Computed values

[r²SCAN] ordered TiTa₀.₅Nb₀.₅ in Cmcm: density of states at the Fermi energy = 1.24 per eV per atom
[r²SCAN] Al₂Fe₂Mn₂CrW in P-4m2: density of states at the Fermi energy = 0.83 per eV per atom
[r²SCAN] Ag₅SeO₄F₂ in Amm2: density of states at the Fermi energy = 0.074 per eV per atom
[r²SCAN] Cu₂ScKP₂ in P-3m1: density of states at the Fermi energy = 0.19 per eV per atom
[r²SCAN] TiPdAs in P-62m: density of states at the Fermi energy = 0.13 per eV per atom
[r²SCAN] Ga₂RhHf₆ in P-62m: density of states at the Fermi energy = 0.97 per eV per atom
[r²SCAN] Rh₂Sm₃ in R-3: density of states at the Fermi energy = 0.60 per eV per atom
[r²SCAN] SrRh6GeAs3 in P-6m2: density of states at the Fermi energy = 0.44 per eV per atom
[r²SCAN] Rh₃Sc₂Si₅ in Ibam: density of states at the Fermi energy = 0.37 per eV per atom
[r²SCAN] AlZn₂Mg in Cmcm: density of states at the Fermi energy = 0.18 per eV per atom
[r²SCAN] ZnPdTm in P-62m: density of states at the Fermi energy = 0.66 per eV per atom
[r²SCAN] Lu2Co3Ga9 in Cmcm: density of states at the Fermi energy = 0.34 per eV per atom
[r²SCAN] Au₂NaFr₂ in C2/c: density of states at the Fermi energy = 0.38 per eV per atom
[r²SCAN] C14 Mg₂Lu in P6₃/mmc: density of states at the Fermi energy = 0.76 per eV per atom
[r²SCAN] Al₅Si in Cm: density of states at the Fermi energy = 0.39 per eV per atom
[r²SCAN] Zn₃Ni₁₂Nb in P4/mmm: density of states at the Fermi energy = 0.56 per eV per atom